First-principles data

## intermetallic BaZnBi2 (I4/mmm), neutral Zn vacancy (VZn), Zn-rich conditions
r²SCAN+rVV10 results
unrelaxed formation energy: 0.80 eV

## Pd13Te3 (Fd-3m), neutral Te vacancy, site 16c at 0 0 0, Te-rich
r2SCAN meta-GGA results
remark: ends as Pd on Te's site beside a vacancy of Pd
unrelaxed formation energy: 2.52 eV
change of net moment: 0.0 μB

## BaSr2GaO4F (I4/mcm), neutral O vacancy, O-rich
r2SCAN meta-GGA results
unrelaxed formation energy: 5.63 eV
change of net moment: 0.0 μB

## pyrite-type MnTe2 (Pa-3), neutral Te vacancy, Te-rich
r²SCAN+rVV10 results
unrelaxed formation energy: 1.86 eV
change of net moment: 0.0 μB

## MgGa (I41/a), neutral Ga vacancy, Ga-rich
r2SCAN meta-GGA results
unrelaxed formation energy: 1.14 eV

## TbS2 (terbium disulfide) (P21/c), neutral Tb vacancy (VTb), Tb-rich conditions
r2SCAN meta-GGA results
unrelaxed formation energy: 7.79 eV

## CuMg3O4 (copper magnesium oxide) (Cmmm), neutral Cu vacancy (VCu), Cu-rich conditions
r2SCAN meta-GGA results
unrelaxed formation energy: 2.99 eV
change of net moment: 0.8 μB

## GdBi2O4Cl (P4/mmm), neutral Cl vacancy (VCl), Cl-rich conditions
r2SCAN meta-GGA results
unrelaxed formation energy: 3.11 eV

## Ti7SiN8 (Fm-3m), neutral N vacancy (VN), Wyckoff position 24e at (0.27, 0, 0), N-rich limit
r2SCAN meta-GGA results
unrelaxed formation energy: 3.15 eV
change of net moment: 0.0 μB

## Ca3Ga2Si3O12 garnet, neutral Ga vacancy (VGa), Ga-rich conditions
r2SCAN meta-GGA results
unrelaxed formation energy: 11.68 eV
change of net moment: 1 μB

## ordered ZnSe0.75S0.25 (R3m), neutral Zn vacancy (VZn), 3a site (0, 0, 0.25), Zn-rich conditions
r2SCAN meta-GGA results
unrelaxed formation energy: 3.88 eV
change of net moment: 0.0 μB